Formula  Space group  Case  Method  Result
NpCuTe2  P21/c  -  an independent-particle absorption spectrum (r²SCAN, shifted to HSE06's gap)  calculated optical absorption edge minus bandgap 0.08 eV; refractive-index anisotropy at 589 nm 0.349; refractive index at 589 nm 3.57
MoO2Cl2  Cc  -  an independent-particle absorption spectrum (r²SCAN, shifted to HSE06's gap)  calculated optical absorption edge minus bandgap 0.22 eV; refractive-index anisotropy at 589 nm 0.371; refractive index at 589 nm 2.26
Ta2O3Cl3  P4/mmm  gap: G0W0, wavelength: 589, thickness: 500  an independent-particle absorption spectrum (r²SCAN, shifted to G0W0's gap)  calculated optical absorption edge minus bandgap 0.10 eV; refractive index at 589 nm 1.78; refractive-index anisotropy at 589 nm 0.022
Ti3HfPb4O12  I4mm  -  an independent-particle absorption spectrum (r²SCAN, shifted to HSE06's gap)  calculated optical absorption edge minus bandgap 0.76 eV; refractive-index anisotropy at 589 nm 0.015; refractive index at 589 nm 2.38